Ba2GaZrTe5 (#36) | r2SCAN+rVV10 | modulus of elasticity in shear: 17.0 GPa | Young's modulus: 43.7 GPa | Poisson ratio: 0.28 | volumetric mass density: 5.79 g/cm3 | bulk modulus: 33.1 GPa | AU: 0.96